Formula	Symmetry	Case	Functional	Remark	Result	measured
ZnHo	Pm-3m, #221	-	r²SCAN	-	elastic constant (C11) 100 GPa; elastic constant (C12) 52.8 GPa; elastic constant (C44) 49.6 GPa	-
Al2InP3	Cc, #9	-	r²SCAN	-	mean electron mass 0.36 m_e	-
NaOH·H2O	Pbca, #61	-	r2SCAN+rVV10	-	elastic constant (C11) 50.2 GPa; elastic constant (C12) 9.4 GPa; elastic constant (C13) 29.5 GPa; elastic constant (C22) 48.0 GPa; elastic constant (C23) 14.5 GPa; elastic constant (C33) 75.3 GPa	-
PuAgO4	C2/m, #12	-	r2SCAN+U	-	mean Bader basin volume (Ag) 15.8 Å³; mean Bader basin volume (Pu) 14.3 Å³; mean Bader basin volume (O) 13.4 Å³	-
AgHgSI	P212121	-	r2SCAN+rVV10 shifted to the HSE06 gap	-	theoretical onset above band gap 0.14 eV; onset of direct absorption at 10 per μm 3.49 eV; direct absorption at 589 nm 0.00 per μm; efficiency of an ideal solar cell 0.5 μm thick by direct absorption 10.6 %	-
Ga9In2Ca3	Immm, #71	-	r²SCAN	-	electrons per atom (filled shells, Ga 4p) 2.3; band centre from the Fermi level (filled shells, Ga 4p) -3.43 eV	-
Ni4Ba3As4	Pmmm, #47	-	r²SCAN	-	states at the Fermi level 0.47 per eV per atom	-
In6Sr2BaO12	P-6, #174	-	GW (G₀W₀@r2SCAN)	-	theoretical least direct gap 3.91 eV; quasiparticle weight at valence top 0.77; quasiparticle weight at conduction bottom 0.83; theoretical band gap with spin-orbit coupling 3.80 eV; theoretical least direct gap with spin-orbit coupling 3.90 eV	-
Sc3RbF10	Pmma, #51	-	r²SCAN	-	field gradient Vzz (Rb) -3.41 ×10²¹ V/m²; field gradient's asymmetry (Rb) 0.78; quadrupole coupling size (Rb) 11.0 MHz; highest NQR line (Rb) 6.05 MHz	-
RuCaO4	I4_1/a, #88	biaxial ε∥ = -1%, (001) plane	r²SCAN	-	volume 12.7 Å³/atom	-
IrSbTe	Pmn21	-	LAK	-	median energy of the optical transitions 3.348 eV	-
MAB phase manganese aluminium boride(010) surface	-	-	r²SCAN	on (010), next to Mn	barrier to splitting gaseous CH4 in r2SCAN 1.209 eV; energy of CH4's fragments side by side in r2SCAN 0.84 eV; transition-state energy for splitting CH4 in r2SCAN 1.21 eV	-
bilayer with BiBrTe on top of BiOBr	-	-	r2SCAN+rVV10	-	binding energy 10.84 meV/Å²; spacing 3.58 Å; interface dipole 0.04 eV	-
HfSc2O5	Cmcm, #63	-	DD-r2SCANH with spin-orbit coupling	-	excess of the least direct gap over the band gap by DD-r2SCANH 0.05 eV	-
zinc tantalate	Pbcn, #60	Vac_O, 8d: 0.22, 0.46, 0.57	DD-RSH-CAM	further charges may be stable	transition level above valence band (+2/0) 4.36 eV; transition level below conduction band (+2/0) 1.40 eV	-
Pt2Rh3Ti4	C2/m, #12	-	r²SCAN	-	elastic constant (C11) 279 GPa; elastic constant (C12) 186 GPa; elastic constant (C13) 152 GPa; elastic constant (C22) 258 GPa; elastic constant (C23) 155 GPa; elastic constant (C33) 251 GPa	-
Ga6AsN5	P31m	-	PET-MAD-S 1.6 (machine-learned potential)	-	bulk modulus 158 GPa	-
Ga2MgSiAs4	I-42m, #121	C_As	r2SCAN with HSE06 band edges	further charges may be stable	transition level above valence band (0/-1) 0.10 eV; transition level below conduction band (0/-1) 1.45 eV	-
CoTiP2O8	P-1, #2	-	r2SCAN+U	-	quadrupole coupling size (Ti) 33.3 MHz; highest NQR line (Ti) 6.71 MHz	-
Ca2NiSn6	Amm2	-	r²SCAN	-	reflectance (450 nm) 53 %; reflectance (550 nm) 57 %; reflectance (633 nm) 59 %; reflectance (650 nm) 59 %	-
ZnF2	Pbcn	holes	HSE06 + SOC	-	highest power factor over relaxation time (300 K) 52 ×10¹⁰ W/(m K² s); highest power factor over relaxation time (600 K) 62 ×10¹⁰ W/(m K² s); highest power factor over relaxation time (900 K) 63 ×10¹⁰ W/(m K² s)	-
PdAl2Se4	I-42m	-	DFT-LDA	-	energy of formation -0.55 eV/atom	-
Ag2SnSeS2	Cmc21	holes	HSE06 + SOC	-	Seebeck coefficient at 900 K (doping 1e+18 per cm³) 676 μV/K; Seebeck coefficient at 900 K (doping 1e+19 per cm³) 540 μV/K; Seebeck coefficient at 900 K (doping 1e+20 per cm³) 344 μV/K; Seebeck coefficient at 900 K (doping 1e+21 per cm³) 160 μV/K	-
pyrite-type CdS2	Pa-3	-	DFT-LDA	-	shear modulus 27 GPa; Young's modulus 73 GPa	-
Fe3Mn3Te2O16	P1, #1	-	r2SCAN+U	-	other spins edge below the valence band top 0.50 eV; other spins edge above the conduction band bottom 0.03 eV	-
wurtzite cadmium(II) selenide	P6_3mc, #186	r2SCAN+rVV10 optimized structure	QSGW with the vertex	-	theoretical least direct gap 2.05 eV	band gap = 1.74 eV (hexagonal)
monoclinic As2Se3	P21/c	P on Se's site, site 4e at 0.13 0.62 0.6	r2SCAN+rVV10 with HSE06 band edges	further charges may be stable	emission width at 300 K (electron capture at charge 0) 0.41 eV	-
Sn4Na15	I-43d, #220	-	HSE	-	theoretical band gap 0.00 eV	-
Sc2O3	R-3c	holes	HSE06 + SOC	-	highest power factor over relaxation time (300 K) 25 ×10¹⁰ W/(m K² s); highest power factor over relaxation time (600 K) 42 ×10¹⁰ W/(m K² s); highest power factor over relaxation time (900 K) 44 ×10¹⁰ W/(m K² s)	-
Mg(10-11)/Ca2Ge(001)	-	-	r2SCAN+rVV10 with HSE06 band edges	this method failed a lab check: a barrier's change between two metals on one substrate	electron barrier 0.368 eV; hole barrier 0.327 eV	-
CrTiGeC	P-3m1, #164	-	r²SCAN	-	reflectance (450 nm) 51 %; reflectance (550 nm) 49 %; reflectance (633 nm) 50 %; reflectance (650 nm) 51 %	-
Sc4IrCl4	C2/c	-	r²SCAN	-	resistivity times mean free path along worst axis 75.9 ×10⁻¹⁶ Ω m²	-